Computed values

When CaTl2Pb intermetallic (space group I4/mmm) is calculated with DFT (PBEsol), the unit-cell volume is 222.9 Å³, the number of atoms in the cell is 8 and the volume per atom is 27.86 Å³.

We ran r2SCAN meta-GGA on tantalum nickel boride (TaNiB2) (space group Pnma) and found that its cell volume is 151.5 Å³ and its number of formula units Z is 4.

When sodium indium gallium bromide (NaIn2GaBr4) (space group P2/m) is calculated with MACE-MPA-0 (machine-learned potential), the unit cell volume is 273.1 Å³ and the number of atoms in the cell is 8.

We ran r2SCAN meta-GGA on Ta24W7Mo intermetallic (space group Fm-3m) and found that its unit cell volume is 2223 Å³ and its number of formula units Z is 4.

When YCu9Ag2 intermetallic (space group R-3m) is calculated with r2SCAN meta-GGA, the volume of the conventional unit cell (hexagonal axes, 36 atoms) is 502.2 Å³ and the volume per atom is 13.95 Å³.

When thallium silver hafnium chloride (TlAgHfCl6) (space group P-31c) is calculated with r²SCAN+rVV10, the cell volume (Z = 2) is 525.1 Å³.

We ran DFT (PBE) on Mn2SO4 (space group P2/c) and found that its unit-cell volume is 231.5 Å³ and its number of atoms in the cell is 14.

When cobalt iron selenide (CoFe2Se4) (space group P21/m) is calculated with r2SCAN meta-GGA, the volume of the unit cell is 334.5 Å³, the number of atoms in the cell is 14 and the volume per atom is 23.89 Å³.

When purple gold (Al2Au) is calculated with vdW-DF, the unit cell volume (Z = 4) is 234.8 Å³ and the volume per atom is 19.56 Å³.

We ran PET-OMat-S (machine-learned potential) on Co2Al3Ga intermetallic (space group Pn-3m) and found that its cell volume V is 181.3 Å³ and its number of formula units Z is 2.

When tantalum niobium carbide (Ta2NbC3) (space group Immm) is calculated with r2SCAN meta-GGA, the unit cell volume (Z = 2) is 133.9 Å³.

We ran DFT (PBEsol) on tantalum oxide (Ta2O5) (space group Pmmn) and found that its cell volume V is 193.5 Å³, its number of atoms in the cell is 14 and its volume per atom is 13.82 Å³.

When CoPdNi2 (space group C2/m) is calculated with PET-OMat-S (machine-learned potential), the unit cell volume (8 atoms) is 96.40 Å³.

We ran DFT (PBEsol) on rutile SnO2 and found that its volume of the conventional unit cell (6 atoms) is 73.06 Å³.

We ran MS1 on hafnium tin oxide (Hf2SnO6) (space group P-31m) and found that its cell volume is 109.2 Å³ and its number of atoms in the cell is 9.

We ran r2SCAN meta-GGA on Pt10CuNi intermetallic (space group Imm2) (remark: doubtful) and found that its unit-cell volume is 356.2 Å³, its number of atoms in the cell is 24 and its volume per atom is 14.84 Å³.